Simulation summary

compound	symmetry	case	method	remark	result
ThTc2	P63/mmc	-	r2SCAN	-	Cv (T = 50 K) 30.9 J/(mol K); Cv (T = 100 K) 55.8 J/(mol K); Cv (T = 200 K) 69.0 J/(mol K); Cv (T = 298 K) 72.0 J/(mol K); Cv (T = 600 K) 74.1 J/(mol K); Cv (T = 1000 K) 74.7 J/(mol K)
Mg3AgGa2	P4/mmm, tetragonal	-	r2SCAN	-	energy above hull (E_hull) 42 meV atom⁻¹; cohesion energy 2.42 eV/atom; DOS(EF) 0.29 per eV per atom; band value of the electronic specific heat coefficient 4.14 mJ/(mol K²); crystallographic density Dx 4.80 g/cc
MgNi2O4	I41/a, tetragonal	-	r²SCAN+U	-	Cv (T = 50 K) 7.7 J/(mol K); Cv (T = 100 K) 35.7 J/(mol K); Cv (T = 200 K) 93.1 J/(mol K); Cv (T = 298 K) 126.0 J/(mol K); Cv (T = 600 K) 159.6 J/(mol K); Cv (T = 1000 K) 168.7 J/(mol K)
YVFe11	Imm2	-	r2SCAN	-	energy above hull (E_hull) 27 meV atom⁻¹; cohesion energy 4.65 eV/atom; DOS(EF) 0.43 per eV per atom; band value of the electronic specific heat coefficient 13.1 mJ/(mol K²); crystallographic density Dx 7.24 g/cc
Sc4GaC2Bi	P-6m2, hexagonal	-	r2SCAN	-	energy above hull (E_hull) 26 meV atom⁻¹; cohesion energy 5.27 eV/atom; DOS(EF) 0.25 per eV per atom; band value of the electronic specific heat coefficient 4.80 mJ/(mol K²); crystallographic density Dx 5.56 g/cc; formation energy with SOC -0.701 eV/atom
VCoSi	F-43m, cubic	-	r2SCAN	-	Cv (T = 50 K) 4.2 J/(mol K); Cv (T = 100 K) 23.1 J/(mol K); Cv (T = 200 K) 51.9 J/(mol K); Cv (T = 298 K) 63.0 J/(mol K); Cv (T = 600 K) 71.7 J/(mol K); Cv (T = 1000 K) 73.5 J/(mol K)
La4RuAg	F-43m	-	r2SCAN	-	energy above hull (E_hull) 19 meV atom⁻¹; cohesion energy 4.41 eV/atom; DOS(EF) 0.92 per eV per atom; band value of the electronic specific heat coefficient 13.08 mJ/(mol K²); crystallographic density Dx 7.28 g/cc
VNi9Al2	P4/mmm	-	r2SCAN	-	energy above hull (E_hull) 0.0 meV atom⁻¹; cohesion energy 4.85 eV/atom; DOS(EF) 0.50 per eV per atom; band value of the electronic specific heat coefficient 14.2 mJ/(mol K²); crystallographic density Dx 8.04 g/cc
La6Co3Ga	P21/m, monoclinic	-	r2SCAN	-	energy above hull (E_hull) 149 meV atom⁻¹; cohesion energy 4.11 eV/atom; DOS(EF) 0.79 per eV per atom; band value of the electronic specific heat coefficient 18.5 mJ/(mol K²); crystallographic density Dx 6.50 g/cc
Ti3PdAl2	-	(100) film, about 10 Å thick ({110} on the underlying tetragonal axes), with Ga for the outermost Al	PBEsol+DMFT	-	electronic heat capacity coefficient 32.028 mJ/(mol K²)
Nd3Cu4Sn4	Immm, orthorhombic	-	r2SCAN	4f levels left out	energy above hull (E_hull) 0.0 meV atom⁻¹; DOS(EF) 0.21 per eV per atom; band value of the electronic specific heat coefficient 5.3 mJ/(mol K²); crystallographic density Dx 8.05 g/cc; formation energy with SOC -0.582 eV/atom
LuPaO4	I41/amd	-	r²SCAN, quasi-harmonic to first order, at constant pressure, with the electrons' part, if any	-	r2SCAN isobaric heat capacity at 300 K 122.4 J/(mol K)
WRh5	Cmmm, orthorhombic	-	r2SCAN	-	energy above hull (E_hull) 0.0 meV atom⁻¹; cohesion energy 6.06 eV/atom; DOS(EF) 0.71 per eV per atom; band value of the electronic specific heat coefficient 10.02 mJ/(mol K²); crystallographic density Dx 13.8 g/cc; formation energy with SOC -0.196 eV/atom
Y3Rh2Sn	P4/mmm	-	r2SCAN	-	energy above hull (E_hull) 73 meV atom⁻¹; cohesion energy 5.23 eV/atom; DOS(EF) 0.43 per eV per atom; band value of the electronic specific heat coefficient 6.12 mJ/(mol K²); crystallographic density Dx 7.38 g/cc; formation energy with SOC -0.815 eV/atom
HfNbAg	P4/nmm, tetragonal	(100) surface, slab thickness = 5.1 Å	PBEsol+DMFT	-	electronic heat capacity coefficient 8.901 mJ/(mol K²)
MoW2Ni3P3	Amm2, orthorhombic	-	PBEsol+DMFT	-	electronic heat capacity coefficient 20.574 mJ/(mol K²)
La2Ni2Zn	Immm, orthorhombic	-	r²SCAN+rVV10, harmonic	-	phonon cutoff frequency from r2SCAN 185 1/cm; DFT (r2SCAN) vibrational entropy at T = 298 K 219.5 J/(mol K); wavenumber of the largest imaginary mode at the r²SCAN level (written as negative, 0 if absent) 0 1/cm; RMS displacement of Zn along one axis at 0 K (r2SCAN+rVV10) 0.0463 Å; zinc phonon band centre ωav (r2SCAN) 139 1/cm; zinc mean force constant ⟨F⟩ calculated with r2SCAN 81 N/m
Mo4InAlC2	P-6m2, hexagonal	-	r2SCAN	-	energy above hull (E_hull) 96 meV atom⁻¹; cohesion energy 5.56 eV/atom; DOS(EF) 0.53 per eV per atom; band value of the electronic specific heat coefficient 10.08 mJ/(mol K²); crystallographic density Dx 8.22 g/cc
Gd2HfO5	C2/c, monoclinic	-	r2SCAN	-	Cv (T = 50 K) 35.2 J/(mol K); Cv (T = 100 K) 78.4 J/(mol K); Cv (T = 200 K) 134.4 J/(mol K); Cv (T = 298 K) 161.6 J/(mol K); Cv (T = 600 K) 188.0 J/(mol K); Cv (T = 1000 K) 195.2 J/(mol K)
cadmium polonide (CdPo)	F-43m, cubic	-	r²SCAN+rVV10	-	Cv (T = 50 K) 30.8 J/(mol K); Cv (T = 100 K) 43.2 J/(mol K); Cv (T = 200 K) 48.0 J/(mol K); Cv (T = 298 K) 49.0 J/(mol K); Cv (T = 600 K) 49.6 J/(mol K); Cv (T = 1000 K) 49.8 J/(mol K)
CrPt8Ga2	C2/m, monoclinic	-	r2SCAN	-	energy above hull (E_hull) 83 meV atom⁻¹; cohesion energy 5.34 eV/atom; DOS(EF) 0.72 per eV per atom; band value of the electronic specific heat coefficient 18.6 mJ/(mol K²); crystallographic density Dx 17.62 g/cc; formation energy with SOC -0.353 eV/atom
NiPt12Cu3	P4/mmm, tetragonal	-	r2SCAN	-	energy above hull (E_hull) 5 meV atom⁻¹; cohesion energy 5.41 eV/atom; DOS(EF) 0.81 per eV per atom; band value of the electronic specific heat coefficient 30.6 mJ/(mol K²); crystallographic density Dx 18.68 g/cc; formation energy with SOC -0.112 eV/atom
La2YScO6	P21/c	-	r2SCAN	-	Cv (T = 50 K) 38 J/(mol K); Cv (T = 100 K) 95 J/(mol K); Cv (T = 200 K) 172 J/(mol K); Cv (T = 298 K) 207 J/(mol K); Cv (T = 600 K) 237 J/(mol K); Cv (T = 1000 K) 245 J/(mol K)
PdPt2AuO6	Cmmm	-	r2SCAN	-	energy above hull (E_hull) 60 meV atom⁻¹; cohesion energy 4.06 eV/atom; DOS(EF) 0.13 per eV per atom; band value of the electronic specific heat coefficient 3.0 mJ/(mol K²); crystallographic density Dx 11.15 g/cc; formation energy with SOC -0.480 eV/atom
Cs2Cu2TiSe4	P42/mcm, tetragonal	-	r²SCAN+rVV10	-	Cv (T = 50 K) 99.9 J/(mol K); Cv (T = 100 K) 163.8 J/(mol K); Cv (T = 200 K) 202.5 J/(mol K); Cv (T = 298 K) 214.2 J/(mol K); Cv (T = 600 K) 221.4 J/(mol K); Cv (T = 1000 K) 223.2 J/(mol K)
Ti4SnC2Se	P-6m2, hexagonal	-	PBEsol+DMFT	-	electronic heat capacity coefficient 9.344 mJ/(mol K²)
Sc4HfAs5	Immm	-	r2SCAN	-	energy above hull (E_hull) 3 meV atom⁻¹; cohesion energy 5.20 eV/atom; DOS(EF) 0.20 per eV per atom; band value of the electronic specific heat coefficient 4.6 mJ/(mol K²); crystallographic density Dx 6.01 g/cc; formation energy with SOC -1.521 eV/atom
ScHfNb2C4	R3m, rhombohedral	-	r2SCAN	-	energy above hull (E_hull) 44 meV atom⁻¹; cohesion energy 7.49 eV/atom; DOS(EF) 0.27 per eV per atom; band value of the electronic specific heat coefficient 5.04 mJ/(mol K²); crystallographic density Dx 8.01 g/cc; formation energy with SOC -0.781 eV/atom
rock-salt titanium carbide (TiC)	-	-	r2SCAN	-	specific heat (300 K) 0.579 J/g·K; molar electronic heat capacity Ce 0.2 J/(mol K)
PrCo2Ge2	I4/mmm, tetragonal	-	r2SCAN	-	Cv (T = 50 K) 32.0 J/(mol K); Cv (T = 100 K) 76.0 J/(mol K); Cv (T = 200 K) 108.0 J/(mol K); Cv (T = 298 K) 116.5 J/(mol K); Cv (T = 600 K) 122.5 J/(mol K); Cv (T = 1000 K) 124.0 J/(mol K)
ZnInAsSe	R3m, rhombohedral	-	r²SCAN+rVV10	-	phonon entropy Sph(50 K) 24.4 J/(mol K); phonon entropy Sph(100 K) 60.4 J/(mol K); phonon entropy Sph(200 K) 116.0 J/(mol K); phonon entropy Sph(298 K) 152.8 J/(mol K); phonon entropy Sph(600 K) 220.8 J/(mol K); phonon entropy Sph(1000 K) 271.2 J/(mol K)
Cu6MgO8	Fm-3m, cubic	-	PBEsol+DMFT at 600 K	-	magnetic-ion contribution to the states at the poorer edge of the DMFT gap (0 if there is no gap or a wide band sets it) 0.00 %; electronic heat capacity coefficient by DMFT 43.2 mJ/(mol K²)